First-principles data

r2SCAN gives GeSi2 (P63/mmc) a unit cell volume of 96.66 Å³ and a number of formula units Z of 2. MS-B86bl predicts that GeSi3TiW (P4/mmm) has a unit cell volume of 169.9 Å³ and a number of atoms in the cell of 12. HSE06 predicts that Be3N4W (Pmn21) has a unit cell volume of 141.3 Å³, a number of atoms in the cell of 16 and a volume per atom of 8.830 Å³. vdW-DF3-opt2 predicts that CdI2O2Sr2 (C2/m) has a unit cell volume (14 atoms) of 356.0 Å³ and a volume per atom of 25.43 Å³.